Calculated properties

Compound & Space group & Method & Reflectivity (450 nm) [%] & Reflectivity (550 nm) [%] & Reflectivity (633 nm) [%] & Reflectivity (650 nm) [%] \\
\hline
PtRh4Y5 & P4/mmm, No. 123 & r2SCAN & 34 & 47 & 55 & 57 \\
Ir2La3O & C2/c, No. 15 & r2SCAN & 45 & 41 & 45 & 46 \\
CaNiSn3 & Cmmm, No. 65 & r2SCAN & 51 & 51 & 51 & 51 \\
In2MgPd4Y & R-3m, No. 166 & r2SCAN & 39 & 55 & 62 & 63 \\
AgLa2Si3 & Imm2, No. 44 & r2SCAN & 46 & 46 & 50 & 50 \\
MgMnO4 & C2221 & r2SCAN+U & 17 & 20 & 21 & 20 \\
FeGeNb & P4/nmm, No. 129 & r2SCAN & 50 & 55 & 55 & 55 \\
Cu4NiZr & F-43m, No. 216 & r2SCAN & 55 & 60 & 66 & 65 \\
Cu4Ge3La2Pd & P-4m2, No. 115 & r2SCAN & 46 & 51 & 53 & 54 \\
InNi5Si & P4/mmm, No. 123 & r2SCAN & 49 & 59 & 63 & 64 \\
Mg4In5Al & P4/m & r2SCAN & 87 & 87 & 85 & 85 \\
SrPd3Sb & Imma & r2SCAN & 49 & 50 & 51 & 52 \\